DFT results

Crystal  Space group  Method  Result
RaAl₄S₇  Pmn2₁, no. 31  r²SCAN  distance to the convex hull 0.0 meV per atom; atomisation energy per atom 4.58 eV per atom; crystal density 3.30 g cm⁻³; ΔEf with SOC -1.533 eV per atom
Bi₃SnO₇  C222₁, no. 20  r²SCAN+rVV10  crystal density 8.95 g cm⁻³; energy relative to competing phases 65 meV per atom; atomisation energy per atom 4.24 eV per atom